Computed values

Task: estimate the r2SCAN with HSE06's opening result for amorphous SiO2/largely crystalline HfO2 with an oxide layer of 75% P and 25% Al (remark: a learned potential made the glass).
Answer: computed E<sub>g</sub>(slab) 4.872 eV

Q: What does r2SCAN with HSE06's opening give for a-SiO<sub>2</sub>/largely crystalline HfO<sub>2</sub> with a dipole layer of mixed oxide, 75% Ga plus 25% Nb (remark: a learned potential made the glass)?
A: The computed E<sub>g</sub>(slab) is 4.590 eV.